orthorhombic MnFeGa (space group Pnma) by r2SCAN => E_hull 68 meV/atom, cohesive energy 3.68 eV per atom, N(EF) 0.51 per eV per atom, bare Sommerfeld coefficient 3.63 mJ/(mol K²), crystallographic density Dx 7.62 g/cc
monoclinic Mg3Al2N4 (space group C2/c) by r2SCAN => phonon entropy Sph(50 K) 2.7 J/(mol K), phonon entropy Sph(100 K) 18.0 J/(mol K), phonon entropy Sph(200 K) 70.2 J/(mol K), phonon entropy Sph(298 K) 123.3 J/(mol K), phonon entropy Sph(600 K) 251.1 J/(mol K), phonon entropy Sph(1000 K) 358.2 J/(mol K)
orthorhombic Fe3Ni3Al2 (space group Pmmm) by r2SCAN => E_hull 75 meV/atom, cohesive energy 4.69 eV per atom, N(EF) 0.66 per eV per atom, bare Sommerfeld coefficient 12.56 mJ/(mol K²), crystallographic density Dx 7.05 g/cc
orthorhombic V4N (space group Cmmm) by PBEsol+DMFT => Sommerfeld coefficient 7.045 mJ/(mol K²)
orthorhombic Ag5RhCo6Al4 (space group Fmm2) by PBEsol+DMFT => Sommerfeld coefficient 289.0 mJ/(mol K²)
amorphous aluminum silicon oxide (Si/(Al+Si) = 0.09) by r2SCAN+rVV10 (remark: a learned potential made the glass) => phonon entropy at 300 K 1.55 k_B per atom, vibrational zero-point energy 92.8 meV/atom
monoclinic C12H18BaN8O10 (space group C2) by r2SCAN+rVV10 => phonon entropy Sph(50 K) 74 J/(mol K), phonon entropy Sph(100 K) 201 J/(mol K), phonon entropy Sph(200 K) 407 J/(mol K), phonon entropy Sph(298 K) 578 J/(mol K), phonon entropy Sph(600 K) 1014 J/(mol K), phonon entropy Sph(1000 K) 1460 J/(mol K)
tetragonal RhPdAl2 (space group P4/mmm) by r2SCAN => E_hull 39 meV/atom, cohesive energy 5.19 eV per atom, N(EF) 0.27 per eV per atom, bare Sommerfeld coefficient 2.52 mJ/(mol K²), crystallographic density Dx 7.96 g/cc
Y12Rh6Sn (space group Im-3) by r2SCAN => E_hull 69 meV/atom, cohesive energy 5.17 eV per atom, N(EF) 0.12 per eV per atom, bare Sommerfeld coefficient 5.5 mJ/(mol K²), crystallographic density Dx 6.17 g/cc, formation enthalpy with spin-orbit coupling -0.673 eV per atom
tetragonal Y2Ru2In (space group P4/mbm) by r2SCAN => E_hull 58 meV/atom, cohesive energy 5.05 eV per atom, N(EF) 0.57 per eV per atom, bare Sommerfeld coefficient 6.75 mJ/(mol K²), crystallographic density Dx 7.74 g/cc
triclinic Ni13Pt2 (space group P-1) by r2SCAN => E_hull 91 meV/atom, cohesive energy 4.75 eV per atom, N(EF) 0.94 per eV per atom, bare Sommerfeld coefficient 33.3 mJ/(mol K²), crystallographic density Dx 10.9 g/cc, formation enthalpy with spin-orbit coupling 0.043 eV per atom
MnIrPdAl (space group I-4m2) by r2SCAN => E_hull 44 meV/atom, cohesive energy 5.26 eV per atom, N(EF) 0.14 per eV per atom, bare Sommerfeld coefficient 1.28 mJ/(mol K²), crystallographic density Dx 11.24 g/cc, formation enthalpy with spin-orbit coupling -0.733 eV per atom
rhombohedral NiTi4(PO4)6 (space group R-3) by r2SCAN+U => heat capacity at constant volume (50 K) 70 J/(mol K), heat capacity at constant volume (100 K) 206 J/(mol K), heat capacity at constant volume (200 K) 424 J/(mol K), heat capacity at constant volume (298 K) 560 J/(mol K), heat capacity at constant volume (600 K) 749 J/(mol K), heat capacity at constant volume (1000 K) 822 J/(mol K)
Cm2RuH6 (space group Fm-3m) by r2SCAN => E_hull 30 meV/atom, cohesive energy 3.61 eV per atom, N(EF) 0.32 per eV per atom, bare Sommerfeld coefficient 0.89 ×10⁻⁴ k_B/K per atom, crystallographic density Dx 10.46 g/cc, total magnetic moment 14.97 μB per formula unit
tetragonal Tl2GeTe5 (space group P4/mbm) by r2SCAN+rVV10 => E_hull 0.0 meV/atom, cohesive energy 2.85 eV per atom, N(EF) 0.03 per eV per atom, bare Sommerfeld coefficient 0.56 mJ/(mol K²), crystallographic density Dx 7.19 g/cc, formation enthalpy with spin-orbit coupling -0.154 eV per atom [experiment: density = 7.34 g/cm³ (tetragonal, X-ray density)]
monoclinic K2TlCdBr6 (space group P2_1/c) by r2SCAN+rVV10 => E_hull 49 meV/atom, cohesive energy 2.73 eV per atom, N(EF) 0.38 per eV per atom, bare Sommerfeld coefficient 8.9 mJ/(mol K²), crystallographic density Dx 4.53 g/cc, formation enthalpy with spin-orbit coupling -1.276 eV per atom
monoclinic YMg9Ag3 (space group C2/m) by r2SCAN => E_hull 11 meV/atom, cohesive energy 2.30 eV per atom, N(EF) 0.52 per eV per atom, bare Sommerfeld coefficient 16.1 mJ/(mol K²), crystallographic density Dx 3.80 g/cc
monoclinic Co3Pt2Cu (space group C2/m) by PBEsol+DMFT => Sommerfeld coefficient 131.40 mJ/(mol K²)
WMnPt6 (space group P4/mmm) by r2SCAN => E_hull 11 meV/atom, cohesive energy 6.06 eV per atom, N(EF) 0.51 per eV per atom, bare Sommerfeld coefficient 9.60 mJ/(mol K²), crystallographic density Dx 19.27 g/cc, formation enthalpy with spin-orbit coupling -0.377 eV per atom
cubic CaEuAuBi (space group F-43m) by r2SCAN+rVV10 => E_hull 44 meV/atom, cohesive energy 3.69 eV per atom, N(EF) 0.06 per eV per atom, bare Sommerfeld coefficient 0.60 mJ/(mol K²), crystallographic density Dx 8.96 g/cc, formation enthalpy with spin-orbit coupling -0.931 eV per atom
rhombohedral BaPt2CuZn4 (space group R-3m) by r2SCAN => E_hull 92 meV/atom, cohesive energy 3.33 eV per atom, N(EF) 0.53 per eV per atom, bare Sommerfeld coefficient 10.00 mJ/(mol K²), crystallographic density Dx 9.56 g/cc, formation enthalpy with spin-orbit coupling -0.417 eV per atom
Heusler LuPd2Sn by r2SCAN => phonon entropy Sph(50 K) 35.2 J/(mol K), phonon entropy Sph(100 K) 84.4 J/(mol K), phonon entropy Sph(200 K) 147.2 J/(mol K), phonon entropy Sph(298 K) 186.0 J/(mol K), phonon entropy Sph(600 K) 254.8 J/(mol K), phonon entropy Sph(1000 K) 305.6 J/(mol K)
CaBi(AsO4)2 (space group I-4) by r2SCAN => E_hull 73 meV/atom, cohesive energy 4.42 eV per atom, N(EF) 0.45 per eV per atom, bare Sommerfeld coefficient 12.6 mJ/(mol K²), crystallographic density Dx 6.07 g/cc, formation enthalpy with spin-orbit coupling -1.640 eV per atom
monoclinic niobium(IV) oxide (NbO2) (space group P2_1/c) by r2SCAN => heat capacity at constant volume (50 K) 5.7 J/(mol K), heat capacity at constant volume (100 K) 21.0 J/(mol K), heat capacity at constant volume (200 K) 44.7 J/(mol K), heat capacity at constant volume (298 K) 57.0 J/(mol K), heat capacity at constant volume (600 K) 69.3 J/(mol K), heat capacity at constant volume (1000 K) 72.6 J/(mol K) [experiment: NbO2 (I41/a): heat capacity = 13.74 cal/(mol K) (298 K)]